Calculated properties

crystal	space group	functional	result
Br6 Na3 Sc1	#163	r2SCAN+rVV10	modulus of rigidity (G) 7.7 GPa; Young's modulus E 20.4 GPa; ν 0.33; density 3.40 g/cm3; incompressibility K 19.8 GPa; A^U 0.19
C2 Er1 U1	#166	r²SCAN	modulus of rigidity (G) 84 GPa; Young's modulus E 213 GPa
Co1 Ni1 Si4	#123	GGA-PBEsol	modulus of rigidity (G) 82 GPa; Young's modulus E 213 GPa
La2InSi2	Pbam	r²SCAN	modulus of rigidity (G) 38.7 GPa; Young's modulus E 96.5 GPa; ν 0.25; density 5.81 g/cm3; incompressibility K 62.7 GPa; A^U 0.69
ordered SrGe0.25Si0.75	#25	r²SCAN	modulus of rigidity (G) 33.1 GPa; Young's modulus E 80.0 GPa; ν 0.21; density 3.77 g/cm3; incompressibility K 45.6 GPa; A^U 0.23
Co1 Ga4 La1 Rh2	#166	r²SCAN	modulus of rigidity (G) 53.8 GPa; Young's modulus E 140 GPa; ν 0.30; density 8.38 g/cm3; incompressibility K 111 GPa; A^U 1.1
Gd2 O5 Ti1	#62	r2SCAN+U	modulus of rigidity (G) 67 GPa; Young's modulus E 173 GPa
Ge1 Mg1 Zn1	#62	r²SCAN	modulus of rigidity (G) 28.3 GPa; Young's modulus E 75.0 GPa; ν 0.33; density 5.10 g/cm3; incompressibility K 71.5 GPa; A^U 1.7